Calculated properties

Q: What does r2SCAN meta-GGA give for Ta3W2 [I4/mmm]?
A: The atomic volume is 17.0 Å³/atom.

Q: What does r²SCAN + spin-orbit coupling give for CuMg2InS4 [I-42m]?
A: The intrinsic a-axis conductivity per unit relaxation time (σa/τ) at T = 900 K is 0.0015 ×10¹⁸ per Ω m s and the ratio of c-axis electrical conductivity to relaxation time at 900 K without doping is 0.0012 ×10¹⁸ per Ω m s.

Q: What does HSE06 hybrid DFT give for NbFeOsAl [F-43m]?
A: The calculated band gap Eg is 0.90 eV.

Task: estimate the r²SCAN+rVV10 result for AgCdBr3 [P21/m].
Answer: energy above the convex hull 30 meV/atom, E_coh 2.56 eV per atom and ρ 5.64 g/cm³

Q: What does r2SCAN meta-GGA give for LuPtAl [Pnma]?
A: The elastic constant C11 is 179 GPa, the elastic constant C12 is 95.1 GPa, the elastic constant C13 is 98.6 GPa, the elastic constant C22 is 214 GPa, the elastic constant C23 is 103 GPa and the elastic constant C33 is 189 GPa.

Task: estimate the r2SCAN meta-GGA result for L10 TiGa.
Answer: ρ 6.33 g/cm³, E_coh 4.29 eV per atom and N(EF) 0.611 per eV per atom

Task: estimate the r2SCAN meta-GGA result for Y5Co2Al [I4/mcm].
Answer: compression modulus 57 GPa

Q: What does r2SCAN meta-GGA give for Zr2InGa [P4/mmm]?
A: The elastic constant C11 is 182 GPa, the elastic constant C12 is 66.0 GPa, the elastic constant C13 is 71.8 GPa, the elastic constant C33 is 173 GPa, the elastic constant C44 is 82.5 GPa and the elastic constant C66 is 25.8 GPa.

Q: What does r2SCAN meta-GGA give for Sr6MgAg2 [Immm]?
A: The avg. Bader vol. (Sr) is 31.4 Å3, the avg. Bader vol. (Mg) is 69.3 Å3 and the avg. Bader vol. (Ag) is 51.6 Å3.

Q: What does r²SCAN+rVV10 give for InAlSe3 [P61]?
A: The energy spacing of the two uppermost valence bands is 0.00 eV.

Task: estimate the r²SCAN with HSE06 band edges result for an O self-interstitial in HfTiO4 [I41/a].
Answer: charge-state transition level (0/-2) referenced to the VBM 2.32 eV and charge-state transition level (0/-2) under the CBM 2.64 eV

Task: estimate the r2SCAN meta-GGA result for VCoPdPt [I-4m2] (remark: metallic, and in good metals electrons carry most of the heat).
Answer: bulk-to-shear modulus ratio 2.00, longitudinal sound velocity vL 5.09 km/s, vt 2.79 km/s, mean sound velocity vm 3.11 km/s, Debye temperature (ΘD) 387 K and glass limit of κ_lat 1.0 W/(m K)

Q: What does r²SCAN shifted to the HSE06 gap give for NaBaFeH6 [F-43m]?
A: The energy at which direct absorption first reaches 10 per micrometre is 5.57 eV, the 589 nm absorption coefficient due to k-conserving transitions is 0.00 per μm and the ideal solar cell efficiency η (thickness L = 0.5 μm, direct absorption) is 1.5 %.

Task: estimate the vdW-DF3-opt2 result for InAl2BSb4 [R3m] (remark: doubtful: it includes the strain energy of another functional's geometry).
Answer: enthalpy of formation 0.15 eV per atom

Task: estimate the HSE06 hybrid DFT result for the (110) surface of PrP3O9 [C2221] (ending in PrO over 2 O, from the bulk band edges) (remark: 4f levels left out).
Answer: surface ionization energy 7.73 eV

Q: What does r²SCAN + spin-orbit coupling give for Zr2VFe3 [P63/mmc]?
A: The magnetocrystalline anisotropy coefficient is 1.08 MJ/m³, the anisotropy energy E_ani is 0.16 meV per magnetic atom, the magnetic anisotropy field HK is 5.7 T, the magnetic hardness parameter κ is 2.44, the BH_max limit is 45 kJ/m³ and the spin-only magnetisation is 0.48 T.

Q: What does r²SCAN+rVV10 give for the (0001) surface of ScSiS3 [P-31m]?
A: The surface ionization energy is 6.51 eV.

Task: estimate the r²SCAN + spin-orbit coupling result for electrons in Sr2Ta2O7 [Cmc21].
Answer: maximum PF/τ at room temperature 4.3 ×10¹⁰ W/(m K² s), maximum PF/τ at 600 K 9.0 ×10¹⁰ W/(m K² s) and maximum PF/τ at 900 K 18 ×10¹⁰ W/(m K² s)

Q: What does r2SCAN meta-GGA give for brownmillerite Ba2In2O5?
A: The vibrational free energy F_vib at T = 50 K is 47 meV/atom, the vibrational free energy F_vib at T = 100 K is 44 meV/atom, the vibrational free energy F_vib at T = 200 K is 29 meV/atom, the vibrational free energy F_vib at T = 298 K is 5 meV/atom, the vibrational free energy F_vib at T = 600 K is -109 meV/atom and the vibrational free energy F_vib at T = 1000 K is -317 meV/atom.

Q: What does r²SCAN+U give for Mn3Fe5O12 [P1]?
A: The separation of the two highest valence bands in the VBM spin channel is 0.01 eV.

Q: What does Boltzmann equation in r²SCAN, with Co's mass set to 55.9 give for ZnCoS2 [P-4m2] (temperature: 300, mass of: Co, mass: 55.9)?
A: The r²SCAN BTE mode-averaged phonon linewidth normalized by frequency at room temperature with mass substitution on one element is 1.50 %, the relative coherence contribution to the lattice thermal conductivity at room temperature (BTE, r2SCAN, one element's mass changed) is 0.20 %, the Γ_4ph/Γ_total of heat-carrying phonons at room temperature (r2SCAN, BTE, mass of one element changed) is 18.7 % and the Λ50 at room temperature (phonon BTE, r2SCAN, mass of one element changed) is 432.6 nm.

Task: estimate the r²SCAN+rVV10 result for the (001) surface of Ag2CdSnSe4 [I-42m] (ending in half a plane of Ag over 2 Se).
Answer: direction-averaged surface stress (tensile positive) 0.3 N/m

Task: estimate the r²SCAN+U result for Fe2BP3O12 [P63/m].
Answer: zz component of the P electric-field-gradient tensor in its principal axis system 3.74 ×10²¹ V/m² and P quadrupolar asymmetry parameter ηQ 0.18

Task: estimate the r²SCAN+rVV10 result for Rb2PuBr2Cl4 [C2/m].
Answer: enthalpy of formation -2.14 eV per atom